formula, space group, theory, elastic shear modulus [GPa], modulus of elasticity [GPa]
InOF, Fddd, r2SCAN, 64, 170